Simulation summary

Formula, Symmetry, Case, Method, Directionally averaged tensile surface stress [N/m]
monoclinic Zr6Rh2N, C2/m, "(20-1) facet, Zr termination above ZrRh", r2SCAN, 2.3